Calculated properties

| compound | space group | method | remark | result |
|---|---|---|---|---|
| BaSr4O5 | I4/mmm | r2SCAN+rVV10 | - | unit cell volume 357.2 Å³; number of formula units Z 2; volume per atom 17.86 Å³ |
| Zr3TaC2N2 | R-3m | r2SCAN+D3(BJ)-ATM | - | cell volume V (hexagonal axes, Z = 3) 287.1 Å³ |
| BaRhAsO6 | P312, trigonal | LDA | doubtful: the cell isn't fully relaxed | unit-cell volume (9 atoms) 124.2 Å³ |
| In2Ga2PAs2Sb | Pm, monoclinic | LAK | - | unit-cell volume 222.2 Å³; number of atoms in the cell 8 |
| intermetallic MgIn12Sn3 | P4/mmm, tetragonal | r2SCAN | - | volume of the unit cell 417.1 Å³; number of atoms in the cell 16 |
| intermetallic AuZn5 | P-62m, hexagonal | MACE-MPA-0 (machine-learned potential) | - | unit-cell volume (Z = 1) 90.83 Å³; volume per atom 15.14 Å³ |
| MgSnF6 | R-3 | r2SCAN | - | unit cell volume (hexagonal axes, Z = 3) 321.8 Å³ |
| intermetallic ScTi3 | Cmcm, orthorhombic | PBEsol | - | unit cell volume 288.5 Å³; number of atoms in the cell 16 |
| Pd3Mg | I4/mmm | r2SCAN | - | conventional cell volume 122.1 Å³; number of formula units Z 2 |
| intermetallic WCo8 | I4/mmm, tetragonal | r2SCAN | - | volume of the unit cell (18 atoms) 203.2 Å³ |
| In4B3Sb3As4 | R3m, rhombohedral | PET-OMat-S (machine-learned potential) | - | cell volume (hexagonal axes, Z = 3) 1016 Å³ |
| cobalt platinum nickel silicide CoPtNi2Si5 | P3m1, trigonal | PET-OMat-S (machine-learned potential) | - | unit cell volume (Z = 1) 122.8 Å³ |
| intermetallic Ta2W3Nb2 | R-3m, rhombohedral | BEEF-vdW | - | unit cell volume (hexagonal axes) 361.2 Å³; number of formula units Z 3 |
| cesium tin chloride CsSnCl3 | I23, cubic | r2SCAN+rVV10 | - | cell volume 1361 Å³; number of atoms in the cell 40 |
| Zr2HfS2Se4 | P3m1, trigonal | r2SCAN+rVV10 | - | volume of the conventional unit cell 220.8 Å³; number of formula units Z 1; volume per atom 24.54 Å³ |
| Al2In2PAsSb2 | Amm2, orthorhombic | PBEsol | - | cell volume V 443.7 Å³; number of formula units Z 2 |